Computed values

Within r²SCANh, B1 Cu1 Mg12 S14 (P1, No. 1) is found to have a formation energy of -1.45 eV/atom.
Within HSE06 with spin–orbit coupling, valence-band holes in N4 Sr1 W1 Zn2 (I-42m, No. 121) is found to have a Seebeck coefficient at 900 K (doping 1e+18 per cm³) of 817 μV/K, a Seebeck coefficient at 900 K (doping 1e+19 per cm³) of 618 μV/K, a Seebeck coefficient at 900 K (doping 1e+20 per cm³) of 422 μV/K and a Seebeck coefficient at 900 K (doping 1e+21 per cm³) of 239 μV/K.
Within r²SCAN-L, S1 Se1 Y1 (Pmmm, No. 47) (superlattice with a 1 + 1 repeat) is found to have an electron effective mass of 0.34 m_e.
Hf1 O7 Sn1 Zn3 (I4mm, No. 107) was studied in GGA-PBEsol, where its volume equals 12.7 Å³/atom.